First-principles data

compound  space group  theory  remark  result
non-crystalline titanium-aluminum-carbon (40 at.% Ti, 35 at.% Al and 25 at.% C)  -  r2SCAN  a learned potential made the glass  resistivity ρ at 300 K (Kubo-Greenwood) 221 μΩ cm
Fe4Ni15Rh  P4/mmm  r2SCAN  -  average volume per atom 11.0 Å3/atom
PtGe2(010) on a monoclinic HfO2(11-1) substrate  -  r2SCAN+rVV10 with HSE06 band edges  this method failed a lab check: a barrier's change between two metals on one substrate  barrier height ΦBn 2.04 eV; barrier height ΦBp 3.62 eV
TlSrPS4  Pnma  r2SCAN+rVV10  -  G-modulus 11.9 GPa; Young modulus 31.2 GPa; Poisson ratio (ν) 0.32; mass density 4.23 g/cm³; bulk modulus 27.8 GPa; AU 2.6